According to r²SCAN+U, TlSr3NiO6 (space group C2/c, monoclinic) has an effective density of valence states at 300 K of 2.2e+20 per cm³, a distance to the next valence band of its spin of 0.00 eV and a distance to the valence top of the other spin of 0.48 eV.
At the r²SCAN+U level, NiMn2Fe3(PO4)6 (space group P1, triclinic) shows an effective density of valence states at 300 K of 2.3e+20 per cm³, a distance to the next valence band of its spin of 0.06 eV and a distance to the valence top of the other spin of 0.18 eV.
At the r²SCAN level, Am(IO3)3 (space group P21/c) shows an effective density of valence states at 300 K of 9.5e+20 per cm³, a distance to the next valence band of its spin of 0.00 eV and a distance to the valence top of the other spin of 1.89 eV.
At the r²SCAN+U+rVV10 level, Na3Tl3VCl8 (space group R-3m, rhombohedral) shows an effective density of valence states at 300 K of 9.4e+20 per cm³, a distance to the next valence band of its spin of 0.00 eV and a distance to the valence top of the other spin of 1.38 eV.
According to r²SCAN, LiGaCr4Se8 (space group F-43m, cubic) has an effective density of valence states at 300 K of 4.7e+20 per cm³, a distance to the next valence band of its spin of 0.00 eV and a distance to the valence top of the other spin of 0.11 eV.
At the r²SCAN level, Np2O(PO4)2 (space group Cmce, orthorhombic) shows an effective density of valence states at 300 K of 9.9e+20 per cm³, a distance to the next valence band of its spin of 0.00 eV and a distance to the valence top of the other spin of 1.98 eV.
According to r²SCAN, Li7AmO6 (space group R3, rhombohedral) has an effective density of valence states at 300 K of 1.5e+21 per cm³, a distance to the next valence band of its spin of 0.00 eV and a distance to the valence top of the other spin of 0.90 eV.
According to r²SCAN+rVV10, C14H14F2N2NiO10S2 (space group P-1, triclinic) has an effective density of valence states at 300 K of 5.5e+20 per cm³, a distance to the next valence band of its spin of 0.21 eV and a distance to the valence top of the other spin of 0.06 eV.